DFT results

[LAK] InMg₅ (space group R32): unit cell volume (hexagonal axes, Z = 3) = 406.5 Å³
[r2SCAN] Cu₇O₈ (space group Fm3̄m): conventional cell volume = 729.6 Å³, number of atoms in the cell = 60, volume per atom = 12.16 Å³
[rev-vdW-DF2] GaB₅N₃P₃ (space group P6̄m2): unit-cell volume (Z = 1) = 158.7 Å³, volume per atom = 13.22 Å³
[r2SCAN] GaCoSc₄ (space group C2/c): unit-cell volume (Z = 4) = 490.6 Å³
[LDA] NiAlP (space group F-43m): volume of the unit cell = 156.4 Å³, number of atoms in the cell = 12, volume per atom = 13.03 Å³
[r²SCAN+rVV10] Ti₃InTe₆ (space group P2₁/m): unit cell volume (20 atoms) = 543.8 Å³
[PBE] SnPdPr (space group P6̄2m): cell volume (9 atoms) = 214.3 Å³
[r2SCAN] Sm₂Sr₅O₈ (space group P3̄m1): conventional cell volume (15 atoms) = 258.9 Å³
[PBE+U] TaFeAgO₄ (space group P4₃22): volume of the conventional unit cell (28 atoms) = 368.5 Å³
[r²SCAN+rVV10] Ag2GeS3 (space group P212121): unit-cell volume = 509.5 Å³, number of atoms in the cell = 24
[r2SCAN] Al₃GaPt₂Sc₂ (space group Cm): volume of the conventional unit cell = 274.6 Å³, number of formula units Z = 2, volume per atom = 17.16 Å³
[rev-vdW-DF2] Be2BCON3 (space group P1): volume of the conventional unit cell (Z = 1) = 73.36 Å³, volume per atom = 9.170 Å³
[PET-OMat-S+D3(BJ) (machine-learned potential)] Ba2PbBr3I3 (space group P-62m): unit-cell volume = 314.7 Å³, number of formula units Z = 1
[r²SCAN+rVV10] NpSc₃Tl₄Se₈ (space group R3̄m): volume of the unit cell (hexagonal axes) = 1284 Å³, number of atoms in the cell = 48, volume per atom = 26.75 Å³
[PBE] SnFe₂PbO₆ (space group P4/mmm): unit-cell volume = 114.8 Å³, number of atoms in the cell = 10, volume per atom = 11.48 Å³
[r2SCAN] Mg6Ni23 (space group Fm-3m): unit cell volume (Z = 4) = 1434 Å³
[LDA] MgZnSn (space group F-43m): unit cell volume = 246.5 Å³, number of formula units Z = 4
[WC] Al₂GaSb₃ (space group P3m1): unit cell volume (Z = 1) = 173.6 Å³, volume per atom = 28.94 Å³
[PBEsol] SrZnAsF (space group P4/nmm): unit cell volume (Z = 2) = 149.8 Å³
[r²SCAN+rVV10] InCsS₂ (space group C2/c): unit cell volume (16 atoms) = 535.0 Å³
[r2SCAN] Pb₆SiGeO₂ (space group P4/mmm): cell volume = 246.0 Å³, number of formula units Z = 1
[r2SCAN] CuAgRbBr₄ (space group P4/nmm): cell volume V (14 atoms) = 490.6 Å³, volume per atom = 35.04 Å³
[WC] ordered Nb₃In₀.₅Ga₀.₅ (space group Pm3̄): cell volume = 140.6 Å³, number of atoms in the cell = 8, volume per atom = 17.57 Å³
[PBE+U] Fe₂Sr₂F₉ (space group P2₁): unit cell volume = 381.4 Å³, number of formula units Z = 2
[r²SCAN+rVV10] ZrMgCl₆ (space group P3̄1c): unit cell volume (16 atoms) = 406.4 Å³
[HSE06] hexagonal diamond Si (space group P63/mmc): unit cell volume = 80.14 Å³, number of atoms in the cell = 4
[PBEsol] SnAl₂GeSe₃S (space group Cm): volume of the unit cell (16 atoms) = 371.3 Å³, volume per atom = 23.20 Å³
[rev-vdW-DF2] HoO₄N (space group Aem2): volume of the conventional unit cell (24 atoms) = 295.7 Å³
[PBEsol] MgBaS₂O₈ (space group R3̄): unit cell volume (hexagonal axes) = 453.2 Å³, number of atoms in the cell = 36
[r2SCAN] PtCo₃Fe (space group P2₁/m): cell volume V (10 atoms) = 120.9 Å³
[r2SCAN] Ti₂SrO₅ (space group C2): conventional cell volume (Z = 6) = 586.6 Å³
[PET-OMat-S (machine-learned potential)] Co₄Rh₃ (space group R3̄m): conventional cell volume (hexagonal axes) = 261.9 Å³, number of atoms in the cell = 21